## defect chalcopyrite CdAl2Te4 (I-4, no. 82)
r2SCAN+rVV10 and r2SCAN results
maximum longitudinal piezoelectric stress coefficient: 0.15 C m⁻²
max. longitudinal piezo coefficient d: 2.9 pC/N
maximum shear piezoelectric coefficient d: 5.3 pC/N
magnitude of the hydrostatic piezoelectric coefficient dh: 0.0 pC/N
maximum longitudinal piezoelectric voltage coefficient g33*: 33.9 mV m/N
square of the maximum thickness-mode electromechanical coupling factor: 0.4 %

## orthorhombic K3LiP2O7 (C2221, no. 20)
DFT (r2SCAN) results
maximum longitudinal piezoelectric stress coefficient: 0.08 C m⁻²
max. longitudinal piezo coefficient d: 1.6 pC/N
maximum shear piezoelectric coefficient d: 5.4 pC/N
magnitude of the hydrostatic piezoelectric coefficient dh: 0.0 pC/N
maximum longitudinal piezoelectric voltage coefficient g33*: 28.9 mV m/N
square of the maximum thickness-mode electromechanical coupling factor: 0.2 %

## monoclinic CsCrP2S7 (C2, no. 5)
r2SCAN and HSE06 results
maximum longitudinal piezoelectric stress coefficient: 0.08 C m⁻²
magnitude of the hydrostatic piezoelectric coefficient dh: 2.3 pC/N
square of the maximum thickness-mode electromechanical coupling factor: 0.1 %
highest e31,f under substrate clamping: 0.23 C m⁻²
highest figure of merit for piezoelectric energy harvesting: 0.66 GPa

## Ge7F16 (Cc)
r2SCAN+rVV10 and r2SCAN results
maximum longitudinal piezoelectric stress coefficient: 2.22 C m⁻²
max. longitudinal piezo coefficient d: 51.5 pC/N
magnitude of the hydrostatic piezoelectric coefficient dh: 36.8 pC/N
maximum longitudinal piezoelectric voltage coefficient g33*: 137 mV m/N
square of the maximum thickness-mode electromechanical coupling factor: 28.0 %
highest e31,f under substrate clamping: 1.38 C m⁻²

## orthorhombic Al2S3 (aluminum sulfide) (Cmc21, no. 36)
r2SCAN+rVV10 and r2SCAN results
maximum longitudinal piezoelectric stress coefficient: 0.26 C m⁻²
max. longitudinal piezo coefficient d: 3.4 pC/N
maximum shear piezoelectric coefficient d: 9.3 pC/N
magnitude of the hydrostatic piezoelectric coefficient dh: 0.8 pC/N
maximum longitudinal piezoelectric voltage coefficient g33*: 51.8 mV m/N
square of the maximum thickness-mode electromechanical coupling factor: 0.5 %

## trigonal MnSnTeO6 (P321, no. 150)
r2SCAN+U and HSE06 results
maximum longitudinal piezoelectric stress coefficient: 0.07 C m⁻²
max. longitudinal piezo coefficient d: 0.5 pC/N
maximum shear piezoelectric coefficient d: 1.7 pC/N
magnitude of the hydrostatic piezoelectric coefficient dh: 0.0 pC/N
maximum longitudinal piezoelectric voltage coefficient g33*: 4.7 mV m/N
square of the maximum thickness-mode electromechanical coupling factor: 0.0 %

## rhombohedral Zn3ScGaO6 (R3m, no. 160)
DFT (r2SCAN) results
maximum longitudinal piezoelectric stress coefficient: 0.36 C m⁻²
max. longitudinal piezo coefficient d: 2.1 pC/N
maximum shear piezoelectric coefficient d: 3.2 pC/N
magnitude of the hydrostatic piezoelectric coefficient dh: 0.3 pC/N
maximum longitudinal piezoelectric voltage coefficient g33*: 19.1 mV m/N
square of the maximum thickness-mode electromechanical coupling factor: 0.4 %

## cubic BaSrAuAs (F-43m, no. 216)
r2SCAN+rVV10 and r2SCAN results
maximum longitudinal piezoelectric stress coefficient: 0.12 C m⁻²
max. longitudinal piezo coefficient d: 3.0 pC/N
maximum shear piezoelectric coefficient d: 5.2 pC/N
magnitude of the hydrostatic piezoelectric coefficient dh: 0.0 pC/N
maximum longitudinal piezoelectric voltage coefficient g33*: 11.1 mV m/N
square of the maximum thickness-mode electromechanical coupling factor: 0.1 %

## cubic Na4Al3Ge3O12Br (P-43n, no. 218)
DFT (r2SCAN) results
maximum longitudinal piezoelectric stress coefficient: 0.26 C m⁻²
max. longitudinal piezo coefficient d: 4.2 pC/N
maximum shear piezoelectric coefficient d: 7.3 pC/N
magnitude of the hydrostatic piezoelectric coefficient dh: 0.0 pC/N
maximum longitudinal piezoelectric voltage coefficient g33*: 89.7 mV m/N
square of the maximum thickness-mode electromechanical coupling factor: 1.5 %

## ZrTiS6 (Pm)
r2SCAN+rVV10 and r2SCAN results
maximum longitudinal piezoelectric stress coefficient: 0.09 C m⁻²
max. longitudinal piezo coefficient d: 1.6 pC/N
maximum shear piezoelectric coefficient d: 2.3 pC/N
magnitude of the hydrostatic piezoelectric coefficient dh: 1.3 pC/N
maximum longitudinal piezoelectric voltage coefficient g33*: 29.0 mV m/N
square of the maximum thickness-mode electromechanical coupling factor: 0.2 %

## tetragonal CuCd2GaSe4 (I-42m, no. 121)
r2SCAN+rVV10 and r2SCAN results
maximum longitudinal piezoelectric stress coefficient: 0.21 C m⁻²
max. longitudinal piezo coefficient d: 3.8 pC/N
maximum shear piezoelectric coefficient d: 8.1 pC/N
magnitude of the hydrostatic piezoelectric coefficient dh: 0.0 pC/N
maximum longitudinal piezoelectric voltage coefficient g33*: 37.3 mV m/N
square of the maximum thickness-mode electromechanical coupling factor: 0.4 %

## tetragonal GaRuSbO6 (P42nm, no. 102)
r2SCAN and HSE06 results
maximum longitudinal piezoelectric stress coefficient: 0.15 C m⁻²
max. longitudinal piezo coefficient d: 0.5 pC/N
maximum shear piezoelectric coefficient d: 1.1 pC/N
magnitude of the hydrostatic piezoelectric coefficient dh: 0.4 pC/N
maximum longitudinal piezoelectric voltage coefficient g33*: 3.7 mV m/N
square of the maximum thickness-mode electromechanical coupling factor: 0.0 %